First-principles data

1. B2NP (space group Pmc21): PBEsol on HSE06 bands + spin-orbit coupling directionally averaged electron mobility at 300 K 708.4 cm²/Vs, electron mobility μn (avg. in strained plane, T = 300 K) 701.6 cm²/Vs, μp normal to the strained plane at 300 K 1893 cm²/Vs